compound	symmetry	functional	remark	result
BaSrNiF$_{6}$	P3m1	HSE06	-	unit-cell volume (9 atoms) 123.4 Å³
stannite-type Cu$_{2}$ZnGeSe$_{4}$	-	LDA	-	volume of the conventional unit cell (16 atoms) 331.5 Å³; volume per atom 20.72 Å³
In$_{2}$GaAlO$_{6}$	P-6m2	PBE	-	unit cell volume 116.3 Å³; number of atoms in the cell 10
Cu2O(SeO4)	C2/c	r2SCAN	-	unit cell volume (Z = 4) 369.9 Å³
Ag(AsF$_{6}$)F	Pnma	r2SCAN+rVV10	-	volume of the conventional unit cell 509.0 Å³; number of formula units Z 4
ScSb$_{3}$SeTe$_{5}$	Pm	PET-OMat-S+D3(BJ) (machine-learned potential)	-	unit cell volume (Z = 1) 302.7 Å³
Li$_{2}$Pd$_{3}$B	P4$_{3}$32	LDA	-	unit cell volume (Z = 4) 295.4 Å³
SnBiSbTe$_{4}$	R3m	rev-vdW-DF2	-	volume of the conventional unit cell (hexagonal axes) 700.9 Å³; number of atoms in the cell 21
RuSn	P213	HSE06	-	cell volume 135.2 Å³; number of formula units Z 4
Nb$_{3}$VO$_{6}$	C222$_{1}$	r2SCAN+U	-	volume of the conventional unit cell (40 atoms) 460.0 Å³
Fe2Ge3	P-4c2	rVV10	-	cell volume 283.8 Å³; number of atoms in the cell 20; volume per atom 14.19 Å³
BiSF	P3m1	PBEsol+D3(BJ)	doubtful: it relaxed to a cell whose proportions differ from the given one's by over 8%	cell volume V (Z = 1) 55.52 Å³
HfTiN2O	I4mm	AM05	-	unit cell volume (10 atoms) 155.0 Å³; volume per atom 15.50 Å³
Nb2PtPd3	Pmm2	PBEsol	-	unit-cell volume (6 atoms) 91.94 Å³
β-Mg$_{2}$Si	-	PET-MAD-S 1.6 (machine-learned potential)	-	unit cell volume 253.7 Å³; number of atoms in the cell 12; volume per atom 21.14 Å³
BeSiO$_{3}$	Aem2	r2SCAN	-	volume of the unit cell 209.8 Å³; number of atoms in the cell 20; volume per atom 10.49 Å³